DFT results

r²SCAN+U+rVV10 run on hexagonal MnCsBr3 (space group P6_3/mmc) finished: linear pressure coefficient of Eg = -80.3 meV/GPa, calculated bandgap volume deformation potential αV = 1.49 eV, calculated derivative of the smallest direct gap with respect to ln V = 1.42 eV, volume scaling exponent of the magnetic moment = 0.05, hydrostatic bulk modulus = 18.6 GPa
DFT-HSE06 run on monoclinic CeLiCsSe3 (space group P2_1/m) finished: calculated min. direct gap = 1.96 eV, calculated band-gap energy (incl. SOC) = 1.71 eV, calculated spin-orbit-corrected direct band-gap energy = 1.79 eV
r²SCAN+rVV10 run on SiS2(010) covered by MoB(001) finished: shortest film–substrate distance = 2.04 angstrom, dipole-induced potential shift at the interface = 0.09 eV
DFT-r2SCAN run on monoclinic Ga3PdSm2 (space group Cm) finished: mean atomic volume = 20.7 A^3/atom
r²SCAN+rVV10 run on trigonal Bi2PuLi2Na (space group P-3m1) finished: absolute value of the spin moment μS at the Pu site (SOC included) = 4.98 μ_B
r²SCAN with HSE06 band edges run on triclinic Al17O21N3 (space group P1), nitrogen interstitial (N_{i}), Δμ at the growth limit of lowest defect ΔHf (remark: further charges may be stable) finished: defect formation energy at the valence band maximum (q = 0) = 5.82 eV, defect formation energy at the valence band maximum (q = -1) = 9.20 eV
DFT-PBEsol run on BSb (space group F-43m) finished: formation energy per atom = 0.36 eV/atom
r²SCAN with HSE06 band edges run on BaCuScS3 (space group Cmcm), Cu on Ba's site finished: acceptor level (0/−) above Ev = 0.03 eV, acceptor level (0/−) below Ec = 1.74 eV
DFT-r2SCAN run on monoclinic RuTi4S8 (space group C2/m) finished: elastic constant C44 = 62.9 GPa, elastic constant C55 = 57.3 GPa, elastic constant C66 = 61.3 GPa, elastic constant C15 = 1.0 GPa, elastic constant C25 = -6.9 GPa, elastic constant C35 = 4.8 GPa
r²SCAN+rVV10 with HSE06 band edges run on monoclinic Na3SiSe4 (space group P2_1/c), sodium vacancy (V_{Na}), crystallographic site 4e, x/a = 0.43, y/b = 0.61, z/c = 0.48 (remark: further charges may be stable) finished: N_unpaired (q = 0) = 1, N_unpaired (q = -1) = 0.00
DFT-HSE06 run on NaCu2VS4 (space group P-42m) finished: calculated min. direct gap = 2.18 eV
DFT-r2SCAN run on trigonal Ni2CoHf3Si3 (space group P3m1), uniaxially strained by +1.5% along [0001] finished: a = 3.919 angstrom, lattice parameter c = 10.97 angstrom, crystallographic density Dx = 9.057 g/cm3, average nearest-neighbor distance ⟨dNN⟩ = 2.436 angstrom, shortest Ni–X distance (X in the first shell) = 2.397 angstrom, maximum first-shell Ni–neighbour separation r_max = 3.248 angstrom